r2SCAN shifted to the HSE06 gap run on α-AgGaO2 in R-3m finished: calculated absorption onset relative to the band gap = 2.00 eV, direct absorption edge (α = 10 μm⁻¹) = 4.51 eV, direct absorption coefficient at 589 nm = 0.00 per μm, photovoltaic efficiency limit of a 0.5 μm film from direct optical transitions = 0.2 %
r2SCAN run on CeScSb₂ in Fd-3m finished: ρ = 6.02 g/cm^3, formation energy ΔE_cp relative to the most competing phases = 24 meV atom⁻¹, energy of cohesion = 4.52 eV atom⁻¹, N(E_F) = 0.39 per eV per atom
PET-OMat-S (machine-learned potential) run on IrCo4 in I4/m finished: bulk elastic modulus = 136 GPa
r2SCAN run on PdIr₇Si₄ in I-42m finished: lowest q = 0 optical phonon frequency ν_opt (minus sign if imaginary) = 93.25 1/cm
r2SCAN run on Rb₂Mo₃O₉(SeO₃) in P6₃, (0001)-oriented surface, terminated by Rb over 3 O, from the bulk band edges finished: surface ionization potential (IP) = 6.5 eV
r2SCAN with HSE06's shift run on amorphous (TiO₂)₀.₅₁(BaO)₀.₃(GeO₂)₀.₁₁(SiO₂)₀.₀₈ (remark: a learned potential made the glass) finished: calculated Tauc optical gap = 4.431 eV, real part of the refractive index at 633 nm = 1.982
r2SCAN run on CaCuGaGe₂ in I-4m2 finished: absorption cross section per particle volume (C_abs/V) for a small sphere immersed in water, 400 to 700 nm = 11 μm²/μm³, absorption cross section per particle volume (C_abs/V) for a small sphere immersed in water, 700 to 1350 nm = 5.9 μm²/μm³
r2SCAN run on V₂MoRu in P4/mmm, Ag_Ru defect, sublattice concentration 1/8 finished: density of states within about 0.4 eV of the Fermi energy = 0.660 states/eV per atom
LDA run on AgInSnS₄ in I-4 finished: bulk elastic modulus = 37 GPa
r2SCAN+rVV10 run on amorphous Ga17Se83 (remark: a learned potential made the glass; its conductivities tend to be high) finished: glass-limit thermal conductivity at room temperature from Cahill's formula = 0.28 W/(m·K), high-temperature amorphous limit of thermal conductivity (Cahill–Pohl) = 0.28 W/(m·K), longitudinal speed of sound = 2.27 km s⁻¹, transverse acoustic velocity = 1.26 km s⁻¹
r2SCAN run on Y₈CoCu₂ in C2/m (remark: metallic, and in good metals electrons carry most of the heat) finished: ratio of bulk modulus to shear modulus = 2.17, longitudinal elastic wave velocity (v_l) = 4.00 km s⁻¹, transverse sound velocity = 2.14 km s⁻¹, Debye velocity = 2.39 km s⁻¹, Debye temperature θ_D = 241 K, κ_ph,min = 0.53 W/(m·K)
HSE06 run on CdAgGaSe₂S in P1 finished: calculated bandgap = 1.1 eV
r2SCAN run on CuTaO₃ in C2/m finished: elastic modulus c44 = 20.5 GPa, elastic modulus c55 = 49.9 GPa, elastic modulus c66 = 26.2 GPa, elastic modulus c15 = -33.1 GPa, elastic modulus c25 = -19.9 GPa, elastic modulus c35 = -73.0 GPa
HSE12 run on GaAl3N2P2 in P3m1, +1.5% biaxial strain in the (11-20) plane, other dimensions held finished: calculated minimum direct energy gap = 0.210 eV
HSE06 run on amorphous O₆₂.₅Al₂₅Hf₁₂.₅, Si_O defect, averaged over sites (remark: this method missed its lab check; a learned potential made the glass; only 1 of 6 sites gave a value) finished: vertical transition level (0 → -1) relative to the valence band maximum = 5.93 eV, vertical CTL (0 → -1) depth from the CBM = -0.39 eV
r2SCAN run on Na₂AgZrF₈ in Cmmm finished: cell volume per atom = 15 Å3/atom
HSE06 run on scheelite GdNbO₄, (1 1 2)-oriented surface, terminated by O over 2 O, from the bulk band edges finished: surface electron affinity χ = 2.8 eV
r2SCAN with HSE06 band edges run on double perovskite Sr₂SmSbO₆, Zr_Sm defect, in the growth limit that most favours this defect finished: defect formation energy with E_F halfway between the VBM and CBM = -0.13 eV
r2SCAN run on NbSi₂O₆ in P-31m, +1.5% uniaxial deformation along [0001] finished: cell volume per atom = 9 Å3/atom
r2SCAN+rVV10 run on Rb₄TlCl₅ in I4/m finished: bulk elastic modulus = 20 GPa
r2SCAN+rVV10 run on Ba₁₀Bi₄O₃ in I4/mmm, (0 0 1)-oriented surface, terminated by BaBi over Ba₂O finished: work function Φ = 2.3 eV
r2SCAN run on EuAlTeO₆ in P312 finished: depth of the opposite-spin VBM below the overall VBM = 0.35 eV, energy of the other spin channel's band edge above the conduction band minimum = 3.44 eV
r2SCAN run on SrThBr₆ in R-3, biaxially strained by +2% in the (0001) plane, cell otherwise fixed finished: mean nearest-neighbour distance = 2.881 angstrom, distance from thorium to the closest atom in its first coordination shell = 2.853 angstrom, maximum first-shell Th–neighbour separation r_max = 2.853 angstrom
r2SCAN run on SrAg in Pnma finished: interband part of Im ε(ω) at a photon energy of 0.5 eV = 60, interband part of Im ε(ω) at a photon energy of 0.75 eV = 47, interband part of Im ε(ω) at a photon energy of 1 eV = 29, interband part of Im ε(ω) at a photon energy of 1.25 eV = 17, interband part of Im ε(ω) at a photon energy of 1.5 eV = 12, interband part of Im ε(ω) at a photon energy of 2 eV = 8.3
r2SCAN with HSE06 band edges run on CaP in P-62m, As on P's site, site 4h at 1/3 2/3 0.2 finished: (0/−) defect level above the top of the valence band = 0.97 eV, (0/−) defect level below the bottom of the conduction band = 0.03 eV
r2SCAN run on MgScCuZn in F-43m finished: lowest q = 0 optical phonon frequency ν_opt (minus sign if imaginary) = 106.4 1/cm
PBE0 run on monoclinic HfO₂, (Zr_Hf + Lu_Hf) complex finished: (+/0) defect level above the top of the valence band = 0.62 eV, (0/−) defect level above the top of the valence band = 0.85 eV
r2SCAN+rVV10 run on RbZnScTe₃ in Cmcm finished: cell volume per atom = 32 Å3/atom
r2SCAN with HSE06 band edges run on CdPt/a-HfO₂ interface (remark: a learned potential made the glass; doubtful) finished: E_F − E_v at the interface = 3.647 eV
r2SCAN run on Zr₂N₂Se in P6₃/mmc finished: formation energy per atom = -1.9 eV atom⁻¹
r2SCAN+SOC run on BiGaRh₂S₆ in P2₁/m (remark: The undoped crystal's own electrons and holes change the coefficient by 10 μV/K or more up to 10¹⁸ per cm³ at 600 K and up to 10¹⁹ at 900 K, and the second set's often at heavier doping and lower temperature too. Those values hang on the gap, and on giving electrons and holes the same relaxation time. r2SCAN usually makes a gap too narrow. HSE06 gives these bands a gap of 1.55 eV) finished: ratio of electrical conductivity to relaxation time at 600 K without doping = 0.0031 ×10¹⁸ per Ω m s, ratio of electrical conductivity to relaxation time at 900 K without doping = 0.066 ×10¹⁸ per Ω m s
r2SCAN run on ordered Mg₀.₅Cd₀.₅Se in R3m finished: temperature derivative of the conduction band minimum energy at room temperature without thermal expansion = -0.24 meV/K, zero-point shift ΔE_CBM excluding lattice expansion = -32 meV, CBM renormalization at room temperature without thermal expansion = -91 meV